When Ag5PdAl (space group No. 1) (P = 16 GPa) is calculated with DFT (LDA), the density of states within about 0.2 eV of the Fermi level is 0.285 states/eV per atom. We ran WC on a (10-10)-oriented surface of YPdZn (space group No. 189) (6.2 Å thick film) (remark: doubtful) and found that its density of states within about 0.2 eV of the Fermi level is 0.637 states/eV per atom. When Pu2Rh2In (space group No. 127) is calculated with DFT-PBEsol, the density of states within about 0.2 eV of the Fermi level is 2.713 states/eV per atom, the spin polarisation near the Fermi level is 82.66 % and the largest spin moment on one atom is 4.570 μB. We ran TASK on HfWSe4 (space group No. 10) (+0.75% (001) biaxial strain) and found that its density of states within about 0.2 eV of the Fermi level is 0.518 states/eV per atom.